Simulation summary

crystal, symmetry, case, theory, remark, result
AgAuNb, Cmme, -, SevenNet-0 (machine-learned potential), doubtful: it relaxed to a cell whose proportions differ from the given one's by over 8%; without LO-TO splitting, ω_max(Γ) 192 cm^-1
Ag2Sb2MnSe6, C2, C2 order with 44% unlike pairs, EV93, -, average DOS within approximately ±0.4 eV of the Fermi level 0.388 states/eV per atom; spin polarisation near the Fermi level 40.41 %; largest atomic spin magnetic moment 3.916 μ_B
HInO₂, Pmn2₁, hole carriers, HSE06+SOC, -, Seebeck coefficient α for a doping density of 1e+18/cm³ at 300 K 687 μV/K; Seebeck coefficient α for a doping density of 1e+19/cm³ at 300 K 489 μV/K; Seebeck coefficient α for a doping density of 1e+20/cm³ at 300 K 299 μV/K; Seebeck coefficient α for a doping density of 1e+21/cm³ at 300 K 155 μV/K
BeHg4Se5, I-4, -, PBEsol+SOC, doubtful: it includes the strain energy of another functional's geometry, formation energy -0.31 eV atom⁻¹
A15 Cr₃Ge, -, at 600 K, r²SCAN, -, median mean free path of heat-carrying phonons 11 nm; median speed of heat-carrying phonons 2.8 km s⁻¹; median phonon lifetime (heat-carrying modes) 4.1 ps
Co₇Mn₂Nb₃, R3̄m, -, r²SCAN, -, calculated energy band gap 0.00 eV
GaN(100) [F4̄3m]/BaHBr(001) [P4/nmm] interface, -, -, r²SCAN+rVV10, -, work of separation W_sep 1.58 J/m^2; shortest nearest-neighbor distance across the interface 2.45 angstrom; interfacial dipole 2.58 eV
O₃PdSr, P6₃/mmc, -, r²SCAN+rVV10, -, formation energy -1.63 eV atom⁻¹
BaAgSn2S6, C2/c, -, r²SCAN+rVV10, -, formation energy -0.77 eV atom⁻¹
C₉H₇BN₁₀, P1̄, -, r²SCAN+rVV10, -, effective hole mass 13° away from the [11̄0] direction 9.9 m_0; effective hole mass 9° away from the [110] direction 14 m_0; hole effective mass at 13° from the normal to the ab plane 27 m_0
ordered Hg₀.₈Cd₀.₂F₂, I4/m, -, r²SCAN shifted to the HSE06 gap+SOC, -, optical absorption edge at 1 μm⁻¹ (direct transitions only) 3.77 eV; calculated optical absorption onset relative to E_g 0.92 eV; optical absorption edge at 10 μm⁻¹ (direct transitions only) 4.80 eV; absorption coefficient at 589 nm from direct transitions 0.00 per μm; ideal PCE at 0.5 μm absorber thickness (direct transitions only) 1.2 %
K₃Pa₃PuSe₈, R3̄m, -, r²SCAN+rVV10, -, "unsigned on-site spin magnetic moment (Pa, w/ SOC) 1.11 μ_B; unsigned on-site spin magnetic moment (Pu, w/ SOC) 4.80 μ_B"
AsLa₄Pd₁₂, Im3̄m, -, r²SCAN, -, formation energy -0.85 eV atom⁻¹
Bi₂Mg, C2/m, -, r²SCAN+rVV10, -, intensity reflection coefficient at 450 nm 69 %; intensity reflection coefficient at 550 nm 67 %; intensity reflection coefficient at 633 nm 67 %; intensity reflection coefficient at 650 nm 67 %
hydrohalite (NaCl·2H₂O), -, -, r²SCAN and r²SCAN+rVV10, -, "ω_LO,max 3690 cm^-1"
PdPtSn₂Zr₂, Pm, -, r²SCAN, -, E_hull 1 meV per atom; cohesive energy of the solid 5.62 eV atom⁻¹; density 9.28 g cm⁻³; ΔE_f with SOC -1.005 eV atom⁻¹